DFT results

Calculations on MgLuYbSi2 (space group No. 65) with r2SCAN meta-GGA (remark: the magnetic order is undecided) yield a magnetic moment per formula unit of 0.00 μB.
With r2SCAN meta-GGA, we obtain for Cu2KF5 (space group No. 65) a net magnetic moment per formula unit of 0.00 μB.
With DFT-LDA, we obtain for Al5Mn2Mo (space group No. 139) (remark: another spin order may be lower) a net moment per formula unit of 4.2 μB.
With r²SCAN+D4, we obtain for P4Se3S (space group No. 36) a total magnetic moment of 0.00 μB/formula unit.
Calculations on CoCu2O3 (space group No. 59) with r²SCAN+U yield a total spin moment per formula unit of 0.00 μB.
Calculations on MnSn(BO3)2 (space group R-3) with HSE06 hybrid DFT yield a total spin moment per formula unit of 0.00 μB.
With r2SCAN meta-GGA, we obtain for MnNi3Y2Ge4 (space group No. 115) (remark: other calculations of this phase find no net moment) a magnetic moment of 3.61 μB per formula unit.
With r2SCAN meta-GGA, we obtain for Sn2Hf5C4 (space group No. 164) a magnetic moment of 0.00 μB/formula unit.
With r²SCAN+rVV10, we obtain for Mn3Ca2O8 (space group No. 12) a total magnetic moment of 0.00 μB/formula unit.
With r2SCAN meta-GGA, we obtain for NiCuSeS (space group No. 160) a total spin moment of 0.00 μB per formula unit.
With r2SCAN meta-GGA, we obtain for Zn2LiBO4 (space group No. 7) a magnetic moment per formula unit of 0.00 μB.
Calculations on MgY3B5 (space group No. 166) with r2SCAN meta-GGA yield a magnetic moment of 0.00 μB per formula unit.